First-principles data

Task: estimate the r2SCAN meta-GGA result for LiPd6Pt [No. 225].
Answer: volume of the conventional unit cell 467.2 Å³ and number of atoms in the cell 32

Q: What does r2SCAN meta-GGA give for KNb2Se4 [P-3m1]?
A: The conventional cell volume is 161.8 Å³, the number of atoms in the cell is 7 and the volume per atom is 23.12 Å³.

Task: estimate the rVV10 result for tetragonal pentaerythritol (C5H12O4).
Answer: cell volume V (42 atoms) 307.7 Å³ and volume per atom 7.326 Å³

Task: estimate the GFN1-xTB (tight binding) result for Si3GeSn2 [No. 44].
Answer: cell volume V 307.3 Å³ and number of atoms in the cell 12

Q: What does HSE06+D3 give for Ba2AsF [No. 62]?
A: The unit cell volume (16 atoms) is 537.4 Å³ and the volume per atom is 33.59 Å³.

Q: What does r2SCAN meta-GGA give for YScN2 [R-3m]?
A: The unit cell volume (hexagonal axes) is 156.0 Å³, the number of atoms in the cell is 12 and the volume per atom is 13.00 Å³.

Task: estimate the DFT (PBE) result for hcp K [No. 194] (remark: doubtful).
Answer: cell volume V (2 atoms) 144.4 Å³

Task: estimate the DFT (PBEsol) result for TaV3N4 [No. 35].
Answer: volume of the unit cell 143.7 Å³ and number of atoms in the cell 16

Task: estimate the r2SCAN meta-GGA result for Nb5Rh4Zn [P4/mmm].
Answer: unit cell volume 156.8 Å³ and number of formula units Z 1

Task: estimate the r2SCAN meta-GGA result for Ca2FeRu3Si2P2 [No. 5].
Answer: unit cell volume (20 atoms) 318.7 Å³

Q: What does r2SCAN meta-GGA give for ScMn4Al8 [No. 139]?
A: The volume of the unit cell is 388.4 Å³, the number of atoms in the cell is 26 and the volume per atom is 14.94 Å³.

Task: estimate the DFT-LDA result for Mg6SeSTe4 [P3].
Answer: cell volume V 350.7 Å³ and number of atoms in the cell 12

Q: What does r2SCAN+U give for Ti2VO5 [C2/c]?
A: The conventional cell volume is 342.4 Å³ and the number of atoms in the cell is 32.

Q: What does r2SCAN+rVV10 give for ZnAu3GaSe4 [No. 129]?
A: The unit-cell volume is 421.4 Å³ and the number of formula units Z is 2.

Task: estimate the DFT (PBEsol) result for Ga2Si2S5O [No. 8].
Answer: unit cell volume 359.1 Å³ and number of formula units Z 2

Q: What does DFT (PBEsol) give for LuScSe2 [P4/mmm]?
A: The unit-cell volume is 82.44 Å³ and the number of atoms in the cell is 4.

Task: estimate the r2SCAN+rVV10 result for Nd3CBr5 [No. 2].
Answer: unit cell volume (Z = 2) 542.0 Å³

Q: What does r2SCANh give for Ag12Ir11AsS24 [P-3m1]?
A: The conventional cell volume is 945.1 Å³ and the number of formula units Z is 1.

Q: What does PW91 give for YPb3 [No. 221]?
A: The conventional cell volume is 116.4 Å³ and the number of formula units Z is 1.

Q: What does DFT (PBE) give for ZrVN2 [No. 164] (remark: doubtful)?
A: The unit cell volume (Z = 1) is 43.12 Å³.

Task: estimate the DFT (PBEsol) result for TiNi2Al5 [No. 139].
Answer: cell volume 218.0 Å³ and number of atoms in the cell 16

Q: What does OFR2 give for Ca2ZnSn [P4/mmm]?
A: The conventional cell volume (4 atoms) is 102.4 Å³.

Task: estimate the r2SCAN+D3(BJ) result for InB5N6 [No. 189].
Answer: unit-cell volume 119.4 Å³ and number of formula units Z 1

Task: estimate the GFN1-xTB (tight binding) result for GeSi4 [No. 74].
Answer: cell volume 448.6 Å³ and number of formula units Z 4